| Formula | Symmetry | Functional | Net moment per formula unit [μB] |
|---|---|---|---|
| V13Fe3 | Amm2, orthorhombic | r2SCAN | 1.06 |
| WPt12In3 | P4/mmm, tetragonal | r2SCAN | 0.15 |
| CsNb6P3S6 | P-62m | r2SCAN+rVV10 | 0.00 |